crystal  symmetry  case  functional  remark  electronic specific heat coefficient [mJ/(mol K²)]  experimental value
CoFeSi  Pnma  at 2.5 GPa  PBEsol+DMFT  -  17.037  -
VRhAs  Pnma  (100) surface, 12.1 Å film  PBEsol+DMFT  -  9.309  -
WVB$_{4}$  Pmma  -  PBEsol+DMFT  -  7.530  -
CuNiLa$_{2}$Ge$_{2}$  P-6m2  -  PBEsol+DMFT  -  6.348  -
Co3BSn  Pm-3m  +1.5% shear strain between [001] and [110]  PBEsol+DMFT  -  8.775  -
Ti2GaC  R3m  -  PBEsol+DMFT  -  3.104  -
MoOBr2  C2/m  +3.6% biaxial strain in the (100) plane, other dimensions held  PBEsol+DMFT  -  6.684  -
Pt$_{2}$Co$_{2}$Y$_{4}$BC  I4/mmm  -  PBEsol+DMFT  -  20.28  -
Hf3TiN4  Pmm2  -  PBEsol+DMFT  -  5.288  -
WMoAgAl9  P312  -  PBEsol+DMFT  -  17.52  -
Ta$_{3}$Ti  P4/nmm  on the lattice of TiV3  PBEsol+DMFT  -  12.716  -
PtCr  Pmma  -  PBEsol+DMFT  not the ground state  7.686  -
Mn$_{2}$B  I4/mcm  -  PBEsol+DMFT  -  7.440  Mn2B (phase not stated): Sommerfeld coefficient 13.761 mJ/(mol K²)
W$_{3}$VS$_{4}$Te$_{4}$  Pm  -  PBEsol+DMFT  -  12.78  -
YCo2Sb2  I4/mmm  -  PBEsol+DMFT  -  41.410  -
ordered YPd$_{2}$Sn$_{0.5}$Si$_{1.5}$  Amm2  on the lattice of Y2Mn4SnSi3  PBEsol+DMFT  -  6.435  -
RuW$_{5}$Al$_{6}$  Immm  -  PBEsol+DMFT  -  21.00  -
In$_{2}$Cu$_{3}$Ni  P-3m1  +1.2% biaxial strain in the (10-10) plane  PBEsol+DMFT  -  4.884  -
Cu$_{5}$Ni  P-3m1  -  PBEsol+DMFT  -  8.964  -
Ti$_{3}$Se$_{4}$(110) surface  C2/m  10.0 Å film  PBEsol+DMFT  -  19.838  -
NiRu  P4/mmm  -  PBEsol+DMFT  -  6.870  -
PtNi  Amm2  +1% uniaxial strain along [001], other dimensions held  PBEsol+DMFT  -  23.12  unstrained Pt0.5Ni0.5 (alloy, disordered fcc, Fm-3m): Sommerfeld coefficient 12.81 mJ/(mol K²) (polycrystal, disordered, low-temperature specific heat)
Cu$_{2}$Ni$_{5}$V  I4/mmm  -  PBEsol+DMFT  -  9.880  -
ScPd4Au  Cmmm  (100) surface, 4.0 Å film  PBEsol+DMFT  -  6.846  -
NiLaCa$_{2}$Sr  P4/mmm  -  PBEsol+DMFT  -  7.200  -
Pb2RuTaO6  P4/mmm  at 15 GPa  PBEsol+DMFT  -  20.85  -
Ni$_{3}$C  P6$_{3}$22  -  PBEsol+DMFT  -  7.404  -
Co$_{7}$Ti  Fm-3m  -1.5% biaxial strain in the (001) plane  PBEsol+DMFT  -  46.192  -
WV$_{4}$Ti  F-43m  -2% biaxial strain in the (001) plane  PBEsol+DMFT  -  29.424  -
NiIr$_{8}$  I4/mmm  at 10 GPa  PBEsol+DMFT  -  24.291  -
CoB  Pnma  -  PBEsol+DMFT  -  0.620  Sommerfeld coefficient 0.66 mJ/(mol K²)
SrNi2Zn3  P6/mmm  -  PBEsol+DMFT  -  8.994  -